compound; space group; case; theory; remark; result; experiment
La4NBr5; C2/m; -; r2SCAN+rVV10; -; "E_above_hull 35 meV per atom; cohesive energy Ec 4.87 eV per atom; D(EF) 0.08 per eV per atom; γ_band 2.0 mJ/(mol K²); crystallographic density Dx 5.53 g/cm3"; -
SmRu2Ge2; I4/mmm; -; DFT (r2SCAN); -; "E_above_hull 0.0 meV per atom; D(EF) 0.43 per eV per atom; γ_band 5.00 mJ/(mol K²); crystallographic density Dx 9.20 g/cm3"; -
Sc4PSe2S; P2/m; -; DFT (r2SCAN); -; "E_above_hull 16 meV per atom; cohesive energy Ec 5.36 eV per atom; D(EF) 0.45 per eV per atom; γ_band 8.48 mJ/(mol K²); crystallographic density Dx 4.31 g/cm3"; -
orthorhombic perovskite SrRuO3; -; -; PBEsol+DMFT; -; Sommerfeld parameter γ 33.720 mJ/(mol K²); Sommerfeld coefficient 33 mJ/(mol K²)
Ca3TeO6; Ia-3; -; r2SCAN, harmonic, at constant volume; -; r2SCAN harmonic phonon heat capacity at 298 K 193 J/(mol K); -
Ta5Cu; P2/m; -; PBEsol+DMFT; -; Sommerfeld parameter γ 9.924 mJ/(mol K²); -
Y6NiRh5; Cmmm; -; DFT (r2SCAN); -; "E_above_hull 13 meV per atom; cohesive energy Ec 5.49 eV per atom; D(EF) 0.50 per eV per atom; γ_band 14.2 mJ/(mol K²); crystallographic density Dx 7.73 g/cm3"; -
Co2Ag2CuNi; C2/m; -; PBEsol+DMFT; -; Sommerfeld parameter γ 118.32 mJ/(mol K²); -
amorphous W49Zn29Al22; -; -; DFT (r2SCAN); "a learned potential made the glass; some cells are partly ordered"; "vibrational entropy at 300 K 4.07 k_B per atom; zero point energy EZP 32.8 meV per atom"; -
LaMgPd2P2; P-3m1; -; DFT (r2SCAN); -; "E_above_hull 35 meV per atom; cohesive energy Ec 4.50 eV per atom; D(EF) 0.35 per eV per atom; γ_band 4.98 mJ/(mol K²); crystallographic density Dx 6.57 g/cm3"; -
Hf2FeMg; P4/mmm; -; PBEsol+DMFT; -; Sommerfeld parameter γ 12.688 mJ/(mol K²); -
BaPb6Sn2; P4/mmm; temperature: 300; PET-OMAD, anharmonic (SCPH), at 300 K, on a structure that the potential relaxed and DFT didn't; -; "volume at 300 K from SCPH with a machine-learned potential 32.66 Å³/atom; vibrational entropy at 300 K from SCPH with a machine-learning potential 536.4 J/(mol K)"; -
GdCuOSe; P4/nmm; -; DFT (r2SCAN); -; "isochoric heat capacity CV at T = 50 K 34.4 J/(mol K); isochoric heat capacity CV at T = 100 K 60.8 J/(mol K); isochoric heat capacity CV at T = 200 K 82.0 J/(mol K); isochoric heat capacity CV at T = 298 K 90.0 J/(mol K); isochoric heat capacity CV at T = 600 K 97.2 J/(mol K); isochoric heat capacity CV at T = 1000 K 98.8 J/(mol K)"; -
Y4CuGe8; Pmm2; -; DFT (r2SCAN); -; "E_above_hull 26 meV per atom; cohesive energy Ec 4.59 eV per atom; D(EF) 0.32 per eV per atom; γ_band 9.9 mJ/(mol K²); crystallographic density Dx 6.24 g/cm3"; -
VWSi2C4; P3m1; on the lattice of NbWSi2C4; PBEsol+DMFT; -; Sommerfeld parameter γ 6.824 mJ/(mol K²); -
CaTiPt2Al; I-4m2; -; PBEsol+DMFT; -; Sommerfeld parameter γ 11.345 mJ/(mol K²); -